Computed values

Formula  Symmetry  Functional  Result  measured
BaTaS3  Pnma  r2SCAN  D(EF) with spin-orbit interaction 0.31 per eV per atom  -
C13H16AuCl3N2  P-1, no. 2  r²SCAN+rVV10  V/N 10.5 Å^3/atom  -
Ga4MgMnSe8  C2, no. 5  r²SCAN+rVV10  Mg a-axis RMS displacement at 298 K 0.117 angstrom; u_rms(Mg) along b at 298 K 0.131 angstrom; rms displacement of Mg along c at 298 K 0.114 angstrom; Mn a-axis RMS displacement at 298 K 0.116 angstrom; u_rms(Mn) along b at 298 K 0.129 angstrom; rms displacement of Mn along c at 298 K 0.114 angstrom  -
Ge2Y  Cmmm, no. 65  r2SCAN  unscreened free-carrier plasma energy ħω_p 3.68 eV; minimum principal-axis bare plasma energy ħω_p,min 2.93 eV; lowest plasmon energy 15.93 eV; Q_LSP (−ε′/ε″) at 633 nm 0.29; fraction of incident sunlight absorbed by an opaque specimen 39 %; daylight transmission at 10 nm thickness 23 %  -
Fe2MgO4  Cmcm, no. 63  r²SCAN + SOC  anisotropy constant K 0.76 MJ/m³; magnetocrystalline anisotropy (MCA) 0.16 meV per magnetic atom  Fe2MgO4 (spinel, Fd-3m): magnetic anisotropy constant = -0.0039 MJ/m³ (293 K, K1)
AlEu2H7  C2/c, no. 15  r2SCAN  hole effective mass at 5° from the a axis 9.9 m_e; hole effective mass along b 14 m_e; effective mass of holes at 5° to the ab-plane normal 40 m_e  -
C5H10N2Se2  C2/c, no. 15  r²SCANh  theoretical smallest direct gap 3.591 eV  -
Au3C3Nb2V4  C2/c, no. 15  r2SCAN  4d orbital population per Nb atom (occupied states) 4.1; centre of gravity of the occupied Nb 4d states with respect to the Fermi energy -3.24 eV; 3d orbital population per V atom (occupied states) 3.9; centre of gravity of the occupied V 3d states with respect to the Fermi energy -2.44 eV; 5d orbital population per Au atom (occupied states) 9.6; centre of gravity of the occupied Au 5d states with respect to the Fermi energy -4.91 eV  -